| Crystal | Symmetry | Functional | Result |
|---|---|---|---|
| Hf4ZrRh | P4/mmm | PET-OMat-S (machine-learned potential) | unit-cell volume 124.9 Å³; number of formula units Z 1 |
| KIrS2 | P-3m1 | PBEsol | unit-cell volume 79.56 Å³; number of atoms in the cell 4; volume per atom 19.89 Å³ |
| La4Bi2AsTe | P2/m | MACE-MPA-0 (machine-learned potential) | unit-cell volume (Z = 1) 275.1 Å³ |
| TiMoN | P3m1 | PBE | unit-cell volume 37.03 Å³; number of formula units Z 1; volume per atom 12.34 Å³ |